Calculated properties

With MACE-MPA-0 (machine-learned potential), we obtain for Co5Zn3 (Cmmm) a unit cell volume (16 atoms) of 190.2 Å³ and a volume per atom of 11.89 Å³.
Calculations on hexagonal Pd4GeSi (P-6, No. 174) with MACE-MPA-0 (machine-learned potential) yield a unit cell volume (18 atoms) of 269.9 Å³.